Computed values

According to r2SCAN+rVV10 with HSE06 band edges, interstitial Tb in Tb2SiCl2 (P-3m1) (in the growth that favours it most) (remark: further charges may be stable) has a defect formation energy ΔH_D,q (q = +3, E_F = E_V) of 0.65 eV and a defect formation energy ΔH_D,q (q = +2, E_F = E_V) of 0.70 eV.

According to r²SCAN, Sc₄Zr₃O₁₂ (P-1) (evaluated at temperature T = 600 K) has a frequency below which phonons contribute 50% of κ_L of 59 cm^-1 and a frequency below which phonons contribute 90% of κ_L of 247 cm^-1.

According to r2SCAN+rVV10 with HSE06 band edges, a cubic LiZn (100)/cubic InSb (100) Schottky contact (remark: this method failed a lab check: a barrier's change between two metals on one substrate) has an n-type SBH of -0.04 eV and a p-type SBH of 0.13 eV.

According to r2SCAN+SOC, conduction electrons in double perovskite Cs₂NaBiCl₆ has a thermoelectric power at 300 K and a carrier density of 1e+18 cm⁻³ of -569 μV/K, a thermoelectric power at 300 K and a carrier density of 1e+19 cm⁻³ of -372 μV/K, a thermoelectric power at 300 K and a carrier density of 1e+20 cm⁻³ of -194 μV/K and a thermoelectric power at 300 K and a carrier density of 1e+21 cm⁻³ of -84 μV/K.

At the r²SCAN level, LaMn₂C₂ (Fddd) shows a magnitude of C_Q(Mn) of 34.5 MHz, a frequency of the uppermost Mn NQR line of 10.3 MHz, an electric field gradient V_zz at C of 1.37 ×10²¹ V/m² and a C quadrupolar asymmetry parameter η_Q of 0.50.

At the r2SCAN+rVV10 shifted to the HSE06 gap level, C₁₈H₁₃BrSe (P-1) shows a lowest photon energy with direct absorption coefficient α_dir ≥ 1 μm⁻¹ of 3.29 eV, a calculated optical absorption onset relative to E_g of 0.01 eV, a lowest photon energy with direct absorption coefficient α_dir ≥ 10 μm⁻¹ of 3.29 eV, a direct-transition absorption coefficient α(589 nm) of 0.00 per μm and an ideal solar conversion efficiency of a 0.5 micron thick PV cell without phonon-assisted absorption of 2.3 %.

At the r²SCAN level, W substituting for Nb (next to 2 Hf, 10 Nb and 2 Ti) in HfTiNb6 (Cmmm) (1 in 24) shows a substitution energy of 0.02 eV.

According to r2SCAN+U, Ca₃Co₂O₇(100) surface (Cmc2₁) (remark: with the H2O split) has an adsorption energy E_ads of H₂O on a surface metal or metalloid cation of -1.28 eV and an adsorption energy difference (CO minus H₂O) at a metal or metalloid cation site of 1.00 eV.

According to r²SCAN, matlockite-type PbBrF has an rms displacement of Pb along c at 298 K of 0.152 angstrom, a root-mean-square displacement of lead perpendicular to the c axis at 298 K of 0.128 angstrom, an rms displacement of Br along c at 298 K of 0.135 angstrom, a root-mean-square displacement of bromine perpendicular to the c axis at 298 K of 0.123 angstrom, an rms displacement of F along c at 298 K of 0.131 angstrom and a root-mean-square displacement of fluorine perpendicular to the c axis at 298 K of 0.125 angstrom.

At the r2SCAN+SOC level, conduction electrons in PtSe₂ (R-3m) (remark: The undoped crystal's own electrons and holes change the coefficient by 10 μV/K or more up to 10¹⁸ per cm³ at 300 K, up to 10²⁰ at 600 K and up to 10²⁰ at 900 K, and the second set's often at heavier doping and lower temperature too. Those values hang on the gap, and on giving electrons and holes the same relaxation time. r2SCAN usually makes a gap too narrow. HSE06 gives these bands a gap of 0.46 eV) shows a maximum power factor per unit relaxation time (PF/τ) at 300 K of 31 ×10¹⁰ W/(m K² s), a maximum power factor per unit relaxation time (PF/τ) at 600 K of 84 ×10¹⁰ W/(m K² s) and a maximum power factor per unit relaxation time (PF/τ) at 900 K of 130 ×10¹⁰ W/(m K² s).

At the r2SCAN+rVV10 level, SrMg₅Sb₄ (P-3m1) shows an atomic volume of 27.9 Å³/atom.

According to r²SCAN, CaSc4O6 (C2/m) has a bulk modulus B_0 of 149 GPa.

At the r²SCAN level, Nb₆VPd (I4/mmm) shows a calculated band gap of 0.00 eV.

According to r²SCAN, LiNbO3-type ZnTiO₃(11-20) surface (R3c) (half a plane of O termination above half a plane of O and O) has a vertical relaxation of surface oxygen (negative towards the centre of the slab) of -0.69 angstrom.

At the r2SCAN+SOC level, conduction electrons in ordered Mg₀.₂Zn₀.₈Te (P3m1) shows a thermoelectric power at 600 K and a carrier density of 1e+18 cm⁻³ of -373 μV/K, a thermoelectric power at 600 K and a carrier density of 1e+19 cm⁻³ of -200 μV/K and a thermoelectric power at 600 K and a carrier density of 1e+20 cm⁻³ of -99 μV/K.

At the r²SCAN level, TaW₇ (Im-3m) shows an imaginary part of the dielectric constant due to interband transitions at 0.5 eV of 29, an imaginary part of the dielectric constant due to interband transitions at 0.75 eV of 23, an imaginary part of the dielectric constant due to interband transitions at 1 eV of 24, an imaginary part of the dielectric constant due to interband transitions at 1.25 eV of 30, an imaginary part of the dielectric constant due to interband transitions at 1.5 eV of 31 and an imaginary part of the dielectric constant due to interband transitions at 2 eV of 24.

At the a learned potential, Reuss's bound at 300 K, on a structure that the potential relaxed and DFT didn't level, Cu₄Mn₁₃Al₁₁Te₃₂ (P-4) shows a Reuss bulk modulus at 300 K from a machine-learning interatomic potential of 39.5 GPa.

At the r²SCAN level, Y₃Rh₂Sn₄ (C2/m) shows a nearest-neighbour bond length d(Rh–Sn) of 2.61 angstrom, a nearest-neighbour bond length d(Y–Rh) of 2.95 angstrom and a nearest-neighbour bond length d(Y–Sn) of 3.14 angstrom.

At the PBEsol+DMFT level, Sc₃Fe₂Cu (P4/mmm) shows a largest lasting magnetic moment of any d shell in the paramagnetic regime of 0.420 μ_B, an instantaneous d-shell moment (maximum over sites) of 1.718 μ_B and a quasiparticle mass enhancement 1/Z of 1.393.

At the HISS level, the (100) surface of LaCuO3 (P21/c) (12.8 Å film) shows a calculated lowest direct band-gap energy E_dir of 3.477 eV.

According to r2SCAN+U, Rb2V3O8 (P4bm) has an E_above_hull of 0.0 meV per atom and a ρ of 3.38 g/cm³.

According to r²SCAN, Sc3Au4Sn4 (Immm) has a ρλ along the worst axis of 44.0 ×10⁻¹⁶ Ω m².

According to r²SCAN, YPdAs2 (I4/mmm) has an imaginary part of the dielectric constant due to interband transitions at 0.5 eV of 109, an imaginary part of the dielectric constant due to interband transitions at 0.75 eV of 53, an imaginary part of the dielectric constant due to interband transitions at 1 eV of 36, an imaginary part of the dielectric constant due to interband transitions at 1.25 eV of 26, an imaginary part of the dielectric constant due to interband transitions at 1.5 eV of 12 and an imaginary part of the dielectric constant due to interband transitions at 2 eV of 11.

At the DFT-LDA level, Zr₂Zn (I4/mmm) shows a mean density of states in a window of roughly ±0.2 eV centred on E_F of 1.086 states/eV per atom and an average Fermi velocity of 3.461 10⁵ m/s.

At the r²SCAN level, V₅Mo₇ (C2/m) shows a C_abs/V of a small sphere in water (400–700 nm) of 10 μm²/μm³ and a C_abs/V of a small sphere in water (700–1350 nm) of 3.7 μm²/μm³.

At the r2SCAN+U level, SrV₄O₁₀ (Cm) shows an electric field gradient V_zz at Sr of -4.95 ×10²¹ V/m², a Sr quadrupolar asymmetry parameter η_Q of 0.50, a magnitude of C_Q(Sr) of 36.5 MHz and a frequency of the uppermost Sr NQR line of 5.96 MHz.

At the r²SCAN level, Ag₃V₄S₈ (Cm) shows a Curie–Weiss temperature of 699 K.

At the SCAN level, Ti3O5(OH)2 (C2/m) shows a lattice parameter a of 15.965 angstrom, a b lattice parameter of 3.732 angstrom, a c lattice constant of 9.408 angstrom and a unit-cell angle β of 98.81 deg.

At the r²SCAN level, a neutral vacant Ru site in La₂RuRh₃Si₄ (P-4m2) (Ru-rich growth conditions) shows a formation energy before relaxation of 2.62 eV and a change in net magnetisation of 0.0 μ_B.

At the r²SCAN level, Mn₂CoPd₉ (P4/mmm) shows a site-resolved magnetic moment (Mn) of 4.16 μ_B and a site-resolved magnetic moment (Co) of 2.35 μ_B.

At the r²SCAN level, Tm₂MgGe₂ (P4/mbm) shows an unscreened plasma frequency of 2.81 eV, a Fermi velocity v_F (rms) of 5.29 ×10⁵ m/s, a ρ·λ of 34.0 ×10⁻¹⁶ Ω m², a smallest intraband plasma frequency of 2.46 eV, a ħω_p (max) of 3.40 eV and a ρλ product along the best axis of 23.2 ×10⁻¹⁶ Ω m².

According to DFT-LDA, SrO (Pm-3m) (remark: doubtful) has a m_h* (harmonic average over directions) of 0.753 m_0.